Computed values

When zinc-blende GaP in F-43m (carriers: holes) is calculated with PBEsol, with the gap widened to HSE06's, the optical dielectric constant ε<sub>∞</sub> with the gap opened to match HSE06 is 9.5 and the static permittivity ε<sub>s</sub> (HSE06-corrected band gap) is 11.5. When Ra<sub>2</sub>AuBi in #225 (carriers: holes) is calculated with PBEsol, with the gap widened to HSE06's, the optical dielectric constant ε<sub>∞</sub> with the gap opened to match HSE06 is 17.5 and the static permittivity ε<sub>s</sub> (HSE06-corrected band gap) is 30.9. When c-boron monophosphide (carriers: holes) is calculated with PBEsol, with the gap widened to HSE06's, the optical dielectric constant ε<sub>∞</sub> with the gap opened to match HSE06 is 8.3 and the static permittivity ε<sub>s</sub> (HSE06-corrected band gap) is 8.4. When K<sub>5</sub>LiO<sub>2</sub>S in #123 is calculated with PBEsol, with the gap widened to HSE06's, the optical dielectric constant ε<sub>∞</sub> with the gap opened to match HSE06 is 2.7 and the static permittivity ε<sub>s</sub> (HSE06-corrected band gap) is 8.2.